Simulation summary

Interstitial H (H<sub>i</sub>) in Li<sub>7</sub>TaO<sub>6</sub> (R3) was studied in HSE, where its (+/-) level relative to the valence band maximum equals 4.37 eV and its (+/-) level's depth below the conduction band minimum equals 1.73 eV.
Within r²SCAN, LaAg<sub>4</sub> (I4/mmm) is found to have a lanthanum 5d density of states at the Fermi energy per eV per lanthanum atom of 0.91, a lanthanum 4f density of states at the Fermi energy per eV per lanthanum atom of 0.11 and a silver 4d density of states at the Fermi energy per eV per silver atom of 0.030.
CuAgAu<sub>3</sub> (C2/m) was studied in r²SCAN, where its principal EFG component V<sub>zz</sub> at the Cu site equals -1.03 ×10²¹ V/m², its asymmetry parameter of the electric field gradient at Cu equals 0.23, its size of the Cu NMR quadrupolar coupling C<sub>Q</sub> equals 5.50 MHz, its position of the highest-frequency peak in the copper NQR spectrum equals 2.77 MHz, its principal EFG component V<sub>zz</sub> at the Ag site equals -1.91 ×10²¹ V/m² and its asymmetry parameter of the electric field gradient at Ag equals 0.35.
CsNa<sub>3</sub>P<sub>4</sub>O<sub>12</sub>·4H<sub>2</sub>O (Imm2) was studied in r²SCAN, where its ΔE<sub>hull</sub> equals 33 meV atom⁻¹, its atomisation energy per atom equals 4.45 eV/atom and its density ρ equals 2.53 g/cm^3.
Zn<sub>4</sub>OS<sub>3</sub> (P-43m) was studied in r²SCAN, where its mean energy of the longitudinal polar phonons equals 48 meV.
Within r2SCAN+rVV10 shifted to the HSE06 gap, Cs<sub>3</sub>Rb<sub>2</sub>Cl<sub>3</sub>F<sub>2</sub> (I4/mmm) is found to have a direct absorption onset at α = 1 μm⁻¹ of 5.95 eV, a computed absorption edge offset above E<sub>g</sub> of 0.07 eV, a direct absorption onset at α = 10 μm⁻¹ of 6.77 eV, a direct contribution to the absorption coefficient at 589 nm of 0.00 per μm and an ideal solar conversion efficiency of a 0.5 micron thick PV cell without phonon-assisted absorption of 0.0 %.
Ti<sub>2</sub>Rh<sub>3</sub>Pt<sub>3</sub> (Pmmm) was studied in r²SCAN, where its stiffness matrix element C<sub>44</sub> equals 177 GPa, its stiffness matrix element C<sub>55</sub> equals 178 GPa and its stiffness matrix element C<sub>66</sub> equals 175 GPa.
Sr<sub>2</sub>Zn<sub>4</sub>Ge<sub>3</sub>Si (P-4m2) was studied in r²SCAN, where its shear modulus μ equals 37.0 GPa, its E-modulus equals 93.8 GPa, its Poisson coefficient equals 0.27, its density ρ equals 5.70 g/cm^3, its bulk modulus B equals 66.9 GPa and its elastic anisotropy index Aᵁ equals 0.15.
V<sub>5</sub>Zn<sub>2</sub>Al (I4/mmm) was studied in GGA-PBEsol, where its computed band-gap energy equals 0.0 eV.
Rb<sub>2</sub>BaAcF<sub>8</sub> (I-4m2) was studied in r²SCAN, where its barium 5d density of states at the Fermi energy per eV per barium atom equals 0.013, its actinium 6d density of states at the Fermi energy per eV per actinium atom equals 0.004, its actinium 5f density of states at the Fermi energy per eV per actinium atom equals 0.056 and its fluorine 2p density of states at the Fermi energy per eV per fluorine atom equals 1.70.
CsSrNpCl<sub>6</sub> (P-31c) was studied in r2SCAN+rVV10, where its Np–Cl nearest-neighbor distance equals 2.75 Å, its Sr–Cl nearest-neighbor distance equals 2.88 Å and its Cs–Cl nearest-neighbor distance equals 3.43 Å.
BaCa2LaCo (P4/mmm) was studied in r²SCAN, where its number of 5p electrons per barium atom in filled states equals 6.0, its occupied Ba 5p band centre relative to E<sub>F</sub> equals -14.46 eV, its number of 5d electrons per lanthanum atom in filled states equals 2.8, its occupied La 5d band centre relative to E<sub>F</sub> equals -1.12 eV, its number of 4f electrons per lanthanum atom in filled states equals 0.2 and its occupied La 4f band centre relative to E<sub>F</sub> equals -0.88 eV.
Hf<sub>20.1</sub>Si<sub>9.9</sub>Y<sub>4.1</sub>O<sub>66</sub> glass was studied in r2SCAN+rVV10 (remark: a learned potential made the glass), where its harmonic specific heat at 100 K equals 0.137 J g⁻¹ K⁻¹, its harmonic specific heat at 150 K equals 0.206 J g⁻¹ K⁻¹, its harmonic specific heat at 200 K equals 0.261 J g⁻¹ K⁻¹, its harmonic specific heat at 250 K equals 0.303 J g⁻¹ K⁻¹, its harmonic specific heat at 300 K equals 0.336 J g⁻¹ K⁻¹ and its harmonic specific heat at 400 K equals 0.380 J g⁻¹ K⁻¹.
Within r2SCAN+rVV10, VOF<sub>3</sub> (Cm) is found to have a formation enthalpy of -2.9 eV/atom.
Within GW (G0W0 from r2SCAN), Sb<sub>2</sub>TeSe<sub>2</sub> (R3m) is found to have a computed band-gap energy of 0.6 eV.
NaTlAu<sub>2</sub>Te<sub>2</sub> (P-3m1) was studied in PET-OMAD-S (machine-learned potential), where its single-crystal elastic constant C44 equals 9.60 GPa, its VRH Poisson's ratio equals 0.326, its aggregate compressional wave velocity V<sub>P</sub> equals 2.510 km s⁻¹, its transverse elastic wave velocity in the polycrystal equals 1.274 km s⁻¹ and its θ<sub>D</sub> from the mean sound velocity equals 141.1 K.
Within r²SCAN, Sr2LaOsO6 (P21/c) is found to have an average Sr Bader charge of 1.62 e, an average La Bader charge of 2.08 e, an average Os Bader charge of 2.35 e and an average O Bader charge of -1.28 e.
Within r²SCAN, Al and Zn on each other's sites in Zn9Ga2Al (P4/mmm) (charge: 0) is found to have an E<sub>f</sub> (close antisite pair) of -0.04 eV.
CaCo<sub>2</sub>Ga<sub>2</sub> (I4/mmm) was studied in GGA-PBEsol, where its average volume per atom equals 16 Å^3/atom.
Within r²SCAN, K2LaMoO5 (Pnma) is found to have a computed minimum vertical gap between the valence and conduction bands of 0.90 eV and a computed band-gap energy (incl. SOC) of 0.88 eV.
C<sub>9</sub>H<sub>3</sub>Co<sub>2</sub>FO<sub>6</sub> (C2/c) was studied in r2SCAN+rVV10, where its shear modulus μ equals 18.7 GPa, its E-modulus equals 49.9 GPa, its Poisson coefficient equals 0.34, its density ρ equals 2.54 g/cm^3, its bulk modulus B equals 34.6 GPa and its elastic anisotropy index Aᵁ equals 28.
SmSnF<sub>7</sub> (P2<sub>1</sub>/c) was studied in G0W0 from r2SCAN (remark: 4f levels left out), where its min. E<sub>g</sub>^dir (G0W0, r2SCAN start) equals 9.98 eV and its energy of the minimum direct gap above E<sub>g</sub> in r²SCAN-based G₀W₀ equals 0.00 eV.
Within r²SCAN, Sr2Hf7O16 (R-3) is found to have a lattice thermal conductivity along the a axis at 300 K from the Boltzmann transport equation with r2SCAN of 5.39 W/mK, a r2SCAN lattice thermal conductivity κ<sub>L</sub> in the b direction at 300 K from the phonon Boltzmann equation of 5.39 W/mK, a κ<sub>L</sub>,c(300 K) from DFT (r2SCAN) + phonon BTE of 6.62 W/mK, a phonon mean-free-path at a normalised accumulated thermal conductivity of 0.5 at 300 K (Peierls–Boltzmann equation, r²SCAN) of 41.8 nm, a lattice contribution to the thermal conductivity at 300 K (directional average, single isotope per element, r2SCAN + BTE) of 5.80 W/mK and a four-phonon contribution to the total scattering rate of heat-carrying phonons at 300 K (BTE, r2SCAN) of 5.3 %.
LiCaAlBi2 (P2/m) was studied in HSE, where its computed band-gap energy equals 0.1 eV.
Within r²SCAN, CaAu<sub>6</sub>Zn<sub>4</sub> (P-6m2) is found to have a shear modulus μ of 13.6 GPa, an E-modulus of 39.0 GPa, a Poisson coefficient of 0.44, a density ρ of 12.5 g/cm^3, a bulk modulus B of 107 GPa and an elastic anisotropy index Aᵁ of 1.4.
Within r²SCAN, ScCuAl<sub>4</sub> (P4/mmm) is found to have an energy relative to competing phases of 25 meV atom⁻¹ and an atomisation energy per atom of 4.10 eV/atom.
A sheet of SnO (Pca21) (2 layers) was studied in EV93, where its electron band mass equals 0.55 mₑ.
Si<sub>31.7</sub>Ca<sub>4.7</sub>O<sub>54.7</sub>N<sub>8.9</sub> glass was studied in r²SCAN (remark: a learned potential made the glass), where its zero-frequency dielectric constant equals 5.328.
Within r²SCAN, non-crystalline tantalum-niobium-palladium-boron (62 at.% Ta, 23 at.% Nb, 7 at.% Pd and 8 at.% B) (remark: a learned potential made the glass) is found to have a ρ (Kubo-Greenwood, 300 K) of 149 micro-ohm cm.
SnGe<sub>2</sub>F<sub>8</sub> (C2/m) was studied in r2SCAN+rVV10, where its effective hole mass for density of states calculations equals 6.8 mₑ, its effective density of states in the valence band at 300 K equals 4.4e+20 cm⁻³ and its splitting of the top two valence bands equals 0.17 eV.
BaAgRhCl<sub>6</sub> (P312) was studied in r2SCAN+rVV10 shifted to the HSE06 gap, where its direct absorption onset at α = 1 μm⁻¹ equals 3.02 eV, its computed absorption edge offset above E<sub>g</sub> equals 0.16 eV, its direct absorption onset at α = 10 μm⁻¹ equals 3.15 eV, its direct contribution to the absorption coefficient at 589 nm equals 0.00 per μm and its ideal solar conversion efficiency of a 0.5 micron thick PV cell without phonon-assisted absorption equals 4.0 %.
Within PBEsol+DMFT at 600 K with a fixed double counting, paramagnetic, CrTa<sub>19</sub>Nb<sub>4</sub>S<sub>16</sub> (Pm) (double counting: fixed, bands: pbesol, kelvin: 600) is found to have a paramagnetic DMFT band gap of 0.0 eV, a mass renormalisation factor within DMFT of 1.16, a γ<sub>DMFT</sub> per f.u. of 27.5 mJ/(mol K²), a local magnetic moment at long times in dynamical mean-field theory of 0.72 Bohr magnetons and an instantaneous local moment (DFT+DMFT) of 2.17 Bohr magnetons.